Calculations on molybdenum cobalt boride (MoCoB) in Pnma with r²SCAN yield a root mean square Fermi velocity of 2.50 10⁵ m/s, a plasma energy along the a direction of 1.69 eV, an ω_p,b of 2.27 eV and an ω_p,c of 1.82 eV.

With r²SCAN, we obtain for the Mg-Ag compound Mg3Ag in P6_3/mmc a root mean square Fermi velocity of 11.21 10⁵ m/s, a plasma energy along the a direction of 6.99 eV, an ω_p,b of 6.99 eV and an ω_p,c of 7.06 eV.

Calculations on the U-Cu-Al compound UCu5Al7 in Imm2 with r²SCAN yield a root mean square Fermi velocity of 4.48 10⁵ m/s, a plasma energy along the a direction of 3.82 eV, an ω_p,b of 3.19 eV and an ω_p,c of 2.88 eV.

Calculations on yttrium arsenide (Y6As5) in C2/m with r²SCAN yield a root mean square Fermi velocity of 4.85 10⁵ m/s, a plasma energy along the a direction of 2.50 eV, an ω_p,b of 2.40 eV and an ω_p,c of 2.32 eV.

With r²SCAN, we obtain for the Ti-Ru compound Ti3Ru in Immm a root mean square Fermi velocity of 3.00 10⁵ m/s, a plasma energy along the a direction of 4.48 eV, an ω_p,b of 3.71 eV and an ω_p,c of 3.56 eV.

With r²SCAN, we obtain for the Ta-Os-Ir compound TaOsIr2 in Cmcm a root mean square Fermi velocity of 4.27 10⁵ m/s, a plasma energy along the a direction of 4.17 eV, an ω_p,b of 4.74 eV and an ω_p,c of 4.74 eV.

With r²SCAN, we obtain for β-Pd3Mg in Pm-3m a root mean square Fermi velocity of 4.79 10⁵ m/s, a plasma energy along the a direction of 5.98 eV, an ω_p,b of 5.98 eV and an ω_p,c of 5.98 eV.